Lu2(CN2)3 (R-3c), hole-type charge carriers; HSE06 + SOC; highest power factor over relaxation time (300 K) 29 ×10¹⁰ W/(m K² s); highest power factor over relaxation time (600 K) 40 ×10¹⁰ W/(m K² s); highest power factor over relaxation time (900 K) 41 ×10¹⁰ W/(m K² s)
SrFeF5 (Cm); r2SCAN+U; field gradient Vzz (Sr) 6.04 ×10²¹ V/m²; field gradient's asymmetry (Sr) 0.31; quadrupole coupling size (Sr) 44.5 MHz; highest NQR line (Sr) 7.37 MHz; field gradient Vzz (Fe) 6.38 ×10²¹ V/m²; field gradient's asymmetry (Fe) 0.29
F-43m GaN(110) on a Pna21 BeSiN2(010) substrate; r2SCAN+rVV10; work of separation 1.83 J/m²; shortest distance across 1.80 Å; interface dipole 0.03 eV
ThIr2Zn2 (P4/mmm); DFT-r2SCAN; permittivity at 633 nm (ε1) 1.7; permittivity at 633 nm (ε2) 31
Mg2ZrIn4Sn (I4/mmm); DFT-r2SCAN; resistivity times mean free path along worst axis 15.2 ×10⁻¹⁶ Ω m²
IrSb2 (P-1); r2SCAN+D4; density 10.28 g/cm³; energy above competing phases 268 meV/atom; states at Fermi level 0.16 per eV per atom; vs measured: IrSb2 (P21/c): density = 10.98 g/cm³ (300 K)
Sr4OF6 (P42/nmc); r2SCAN shifted to the HSE06 gap; onset of direct absorption at 1 per μm 5.57 eV; calculated onset above band gap 0.11 eV; onset of direct absorption at 10 per μm 6.62 eV; direct absorption at 589 nm 0.00 per μm; efficiency of an ideal solar cell 0.5 μm thick by direct absorption 0.0 %
Rb2In2(Te4O10)(TeO3)2 (P-1), N on O's site, site 2i at 0.23 0.57 0.73; DFT-HSE06; transition level above valence band (+3/+2) 0.69 eV; transition level below conduction band (+3/+2) 3.61 eV
Ti15S28 (P312); r2SCAN+rVV10; barrier to sliding 0.18 meV/Å²; barrier to sliding, at the harder gap if there are two 0.18 meV/Å²
Sr2Ir3Rh (R-3m), Na substituting for Sr, 1 in 8; DFT-HSE06; density of states within about 0.4 eV of the Fermi level 0.477 states/eV per atom
Ba2CaO3 (Immm), using the Ba2SrO3 cell parameters; DD-r2SCANH; calculated smallest direct gap 4.482 eV
CaIr2Zn4 (I4/mmm); DFT-r2SCAN; wavelength (dip in reflectance) 440 nm; reflectance (dip in reflectance) 36 %